Simulation summary

At the PBE level, monoclinic Sc2CoCuGa2 (space group No. 11) shows a mean atomic volume of 16 Å^3/atom.
According to r2SCAN, monoclinic K2NaNbO2(O2)2 (space group No. 4) has a mean atomic volume of 16 Å^3/atom.